{"compound": "amorphous 62.6Al2O3-37.4TiO2 (mol%)", "method": "r²SCAN+rVV10", "remark": "a learned potential made the glass; this method failed its lab check; its conductivities tend to be low", "AF thermal conductivity at 600 K [W m-1 K-1]": 1.76}
{"compound": "amorphous 47.1TiO2-32.5ZnO-15.7BaO-4.7Ta2O5 (mol%)", "method": "r²SCAN+rVV10", "remark": "a learned potential made the glass; this method failed its lab check; its conductivities tend to be low", "AF thermal conductivity at 100 K [W m-1 K-1]": 0.393, "AF thermal conductivity at 150 K [W m-1 K-1]": 0.539, "AF thermal conductivity at 200 K [W m-1 K-1]": 0.645, "AF thermal conductivity at 250 K [W m-1 K-1]": 0.721, "AF thermal conductivity at 400 K [W m-1 K-1]": 0.845, "AF thermal conductivity at 500 K [W m-1 K-1]": 0.884}
{"compound": "amorphous 78.9SiO2-8.1Al2O3-13SrO (mol%)", "method": "r²SCAN+rVV10", "remark": "a learned potential made the glass; this method failed its lab check; its conductivities tend to be low", "AF thermal conductivity at 600 K [W m-1 K-1]": 1.07}
{"compound": "amorphous B42C41Si10H7 at 2.721 g/cm³", "method": "r²SCAN+rVV10", "remark": "a learned potential made the glass; the glass is under strong stress; this method failed its lab check; its conductivities tend to be low", "AF thermal conductivity at 600 K [W m-1 K-1]": 2.25}
{"compound": "amorphous Si48C24B17N11 at 2.721 g/cm³", "method": "r²SCAN+rVV10", "remark": "a learned potential made the glass; this method failed its lab check; its conductivities tend to be low", "AF thermal conductivity at 100 K [W m-1 K-1]": 0.466, "AF thermal conductivity at 150 K [W m-1 K-1]": 0.708, "AF thermal conductivity at 200 K [W m-1 K-1]": 0.872, "AF thermal conductivity at 250 K [W m-1 K-1]": 0.983, "AF thermal conductivity at 400 K [W m-1 K-1]": 1.15, "AF thermal conductivity at 500 K [W m-1 K-1]": 1.20}
{"compound": "amorphous 54.8SnO2-37.6ZnO-7.5In2O3 (mol%)", "method": "r²SCAN+rVV10", "remark": "a learned potential made the glass; this method failed its lab check; its conductivities tend to be low", "AF thermal conductivity at 100 K [W m-1 K-1]": 0.436, "AF thermal conductivity at 150 K [W m-1 K-1]": 0.578, "AF thermal conductivity at 200 K [W m-1 K-1]": 0.677, "AF thermal conductivity at 250 K [W m-1 K-1]": 0.746, "AF thermal conductivity at 400 K [W m-1 K-1]": 0.853, "AF thermal conductivity at 500 K [W m-1 K-1]": 0.885}
{"compound": "amorphous 67ZnO-33SnO2 (mol%)", "method": "r²SCAN+rVV10", "remark": "a learned potential made the glass; this method failed its lab check; its conductivities tend to be low", "AF thermal conductivity at 100 K [W m-1 K-1]": 0.466, "AF thermal conductivity at 150 K [W m-1 K-1]": 0.609, "AF thermal conductivity at 200 K [W m-1 K-1]": 0.705, "AF thermal conductivity at 250 K [W m-1 K-1]": 0.770, "AF thermal conductivity at 400 K [W m-1 K-1]": 0.869, "AF thermal conductivity at 500 K [W m-1 K-1]": 0.898}
{"compound": "amorphous 60In2O3-30.4ZnO-9.6SnO2 (mol%)", "method": "r²SCAN+rVV10", "remark": "a learned potential made the glass; this method failed its lab check; its conductivities tend to be low", "AF thermal conductivity at 100 K [W m-1 K-1]": 0.457, "AF thermal conductivity at 150 K [W m-1 K-1]": 0.596, "AF thermal conductivity at 200 K [W m-1 K-1]": 0.691, "AF thermal conductivity at 250 K [W m-1 K-1]": 0.755, "AF thermal conductivity at 400 K [W m-1 K-1]": 0.851, "AF thermal conductivity at 500 K [W m-1 K-1]": 0.879}